First-principles data

When Y3Cu2In3 (P-62m, No. 189) is calculated with HISS, the conventional cell volume (Z = 1) is 184.8 Å³ and the volume per atom is 23.11 Å³. When Ba3Al2Sn2 (Immm, No. 71) is calculated with r2SCAN, the conventional cell volume (14 atoms) is 504.1 Å³ and the volume per atom is 36.01 Å³. When Tl3VSe3S (R3m, No. 160) is calculated with PBEsol, the conventional cell volume (hexagonal axes) is 660.8 Å³ and the number of formula units Z is 3. When In4GeBi2Te (I-42m, No. 121) is calculated with LDA, the conventional cell volume is 547.6 Å³ and the number of atoms in the cell is 16.